compound	symmetry	theory	result
defect chalcopyrite cadmium indium telluride	-	a learned potential, quasi-harmonic to first order, on a structure that the potential relaxed and DFT didn't	average linear thermal expansion coefficient at 300 K (machine-learning potential) 8.6 10⁻⁶/K; mean linear thermal expansion coefficient from 300 to 1000 K predicted by a machine-learning potential 8.8 10⁻⁶/K; Grüneisen parameter γ at 300 K (MLIP) 0.67; thermal pressure coefficient at 300 K from a machine-learning potential 0.79 MPa/K; linear thermal expansion coefficient along the a axis at 300 K from a machine-learning potential 9.3 10⁻⁶/K; b-axis CTE at 300 K (ML potential) 9.3 10⁻⁶/K
BO4V	I4_1/amd	a learned potential, quasi-harmonic to first order, on a structure that the potential relaxed and DFT didn't	average linear thermal expansion coefficient at 300 K (machine-learning potential) 4.0 10⁻⁶/K; mean linear thermal expansion coefficient from 300 to 1000 K predicted by a machine-learning potential 6.0 10⁻⁶/K; Grüneisen parameter γ at 300 K (MLIP) 1.05; thermal pressure coefficient at 300 K from a machine-learning potential 3.20 MPa/K; linear thermal expansion coefficient along the a axis at 300 K from a machine-learning potential 4.6 10⁻⁶/K; b-axis CTE at 300 K (ML potential) 4.6 10⁻⁶/K
BiGdPd6Pt2	Amm2	PET-OMat, quasi-harmonic to first order (on a structure that the potential relaxed and DFT didn't)	average linear thermal expansion coefficient at 300 K (machine-learning potential) 13.4 10⁻⁶/K; linear thermal expansion coefficient along the a axis at 300 K from a machine-learning potential 8.4 10⁻⁶/K; b-axis CTE at 300 K (ML potential) 9.8 10⁻⁶/K; thermal expansion coefficient along the c axis at 300 K from a machine-learned potential 22.0 10⁻⁶/K
CoNi3O4	R-3m	a learned potential, quasi-harmonic to first order, on a structure that the potential relaxed and DFT didn't	average linear thermal expansion coefficient at 300 K (machine-learning potential) 9.8 10⁻⁶/K; mean linear thermal expansion coefficient from 300 to 1000 K predicted by a machine-learning potential 11.3 10⁻⁶/K; Grüneisen parameter γ at 300 K (MLIP) 1.62; thermal pressure coefficient at 300 K from a machine-learning potential 5.96 MPa/K; linear thermal expansion coefficient along the a axis at 300 K from a machine-learning potential 9.6 10⁻⁶/K; b-axis CTE at 300 K (ML potential) 9.6 10⁻⁶/K